Calculations on RuMn2Ca4O9 (R3) with r2SCAN+U yield a density of 4.30 g/cm³.
Experiment gives Ag (Fm-3m) at ambient pressure a band gap of 0 eV (a metal, no gap). With r2SCAN, we obtain for face-centered cubic silver (at p = 10 GPa) a calculated band gap of 0.0 eV.
Calculations on Ga3Pt7 (Pmc2_1) with PBE yield a density of 17.04 g/cm³, an energy above competing phases of 12 meV/atom, a cohesive energy of 5.15 eV/atom and a states at Fermi level of 0.55 per eV per atom.
With r2SCAN, we obtain for Al2TaTi (P4/mmm) a lowest optical phonon at the zone centre (negative if imaginary) of 137.7 cm⁻¹, a resistivity from phonons at 300 K (in the basal plane) of 13.71 μΩ cm, a resistivity from phonons at 300 K (along c) of 15.96 μΩ cm, an electron-phonon coupling constant λ of 0.349 and an electrons' mean free path at 300 K of 8.158 nm.
With r2SCAN, we obtain for Cs2Po (Fm-3m) a volume of 64 Å³ per atom.
Calculations on hexagonal osmium diboride with PET-OMAD-S (machine-learned potential) yield a formation energy of -0.2 eV per atom.
Calculations on HfSb2S5 (C2/m) with HSE06 yield a calculated band gap of 2.2 eV.
With r2SCAN+rVV10, we obtain for TiCu2Te3 (C2/m) a field gradient Vzz at Cu of 2.95 10²¹ V/m², an asymmetry η of the gradient at Cu of 0.17, a quadrupole resonance frequency of ⁶³Cu of 7.88 MHz and a quadrupole coupling of ⁶³Cu of 15.69 MHz.
Calculations on Cd3MgLiP3 (Cm) with r2SCANh yield a net magnetic moment of 0.0 μB per atom.
With r2SCAN, we obtain for IrNaB (P4/nmm) a volume of 15 Å³ per atom.
With PBEsol on HSE06 bands + SOC, we obtain for zinc silicon nitride (R-3m) (remark: doubtful) an electron mobility at 300 K (mean over directions) of 141.5 cm²/(V s), an electron mobility at 300 K (in the basal plane) of 137.2 cm²/(V s), an electron mobility at 300 K (along c) of 150.1 cm²/(V s), an electron mobility at 300 K (in the strained plane, on average) of 143.7 cm²/(V s), an electron mobility at 300 K (normal to the strained plane) of 137.2 cm²/(V s) and a hole mobility at 300 K (mean over directions) of 57.96 cm²/(V s).
Calculations on CrLiCs2Br6 (P-3m1) with PBEsol+DMFT at 600 K yield a magnetic ions' share of the states at the poorer edge of that gap of 60 %.
Calculations on AgCo2Ta (P4/mmm) with MACE-MPA-0 (machine-learned potential) (remark: without LO-TO splitting) yield a highest zone-center phonon frequency of 237 cm⁻¹.
When B (phase not stated) is measured, the thermal conductivity is 27 W/(m K) (300 K) and the thermal conductivity is 27 W/(m K) (near room temperature). When B (β-rhombohedral, R-3m) is measured, the thermal conductivity is 27.4 W/(m K) (298 K). Calculations on α-boron (R-3m) with PBEsol yield a lowest optical phonon at the zone centre (negative if imaginary) of 488.7 cm⁻¹, a mean lattice thermal conductivity at 300 K of 115.5 W/(m K), a lattice thermal conductivity across the c axis at 300 K of 89.58 W/(m K), a lattice thermal conductivity along the c axis at 300 K of 167.3 W/(m K) and a mean lattice thermal conductivity at 300 K with a single isotope of each element of 135.1 W/(m K).
In experiments on NiPu (Cmcm), the density is 12.9 g/cm³ (TlI type, X-ray). With r2SCAN, we obtain for NiPu (Cmcm) a density of 12.82 g/cm³, an energy above competing phases of 29 meV/atom and a cohesive energy of 4.15 eV/atom.
With HSE06@PBE, we obtain for a two-dimensional crystal of GeBi2Te4 a calculated smallest direct gap of 1.475 eV.
Calculations on hexagonal vanadium diboride (ε_[11-20] = +1.5%, uniaxial) with PBEsol yield a lowest optical phonon at the zone centre (negative if imaginary) of 469.2 cm⁻¹, an electron-phonon coupling constant λ of 0.315 and an electrons' mean free path at 300 K of 9.676 nm.
With G0W0@HSE06, we obtain for VCsO2 (I-42d) (start: HSE06) a band gap by G0W0 from HSE06 of 3.34 eV, a least direct gap within one spin by G0W0 from HSE06 of 3.71 eV, a splitting of the conduction edge between the spins by G0W0 from HSE06 of 0.00 eV and a splitting of the valence edge between the spins by G0W0 from HSE06 of 0.00 eV.
With r2SCAN, we obtain for PtK2SiS4 (I4/mcm) a shear modulus of 18 GPa and a Young's modulus of 46 GPa.
With r2SCAN+rVV10, we obtain for Bi2Mg2Te5 (P-3m1) a calculated band gap of 0.9 eV.
Calculations on cubic perovskite VRbF3 (double counting: following, kelvin: 600) with PBEsol+DMFT at 600 K yield a magnetic ions' share of the states at the poorer edge of the gap by DMFT, taken as 0 if there is no gap or a wide band sets it of 84 %.
With HSE06, we obtain for CsSbSCl2 (Cm) a calculated least direct gap of 1.04 eV.
With rev-vdW-DF2, we obtain for a two-dimensional crystal of rhombohedral germanium selenide (1L) a cleavage energy of 0.5 J/m².
Experimentally, RuPSe (P21/c) has a density of 7.14 g/cm³ (arsenopyrite type, 298 K, X-ray density). With r2SCAN+rVV10, we obtain for RuPSe (P21/c) a density of 7.10 g/cm³, an energy above competing phases of -83 meV/atom and a cohesive energy of 5.02 eV/atom.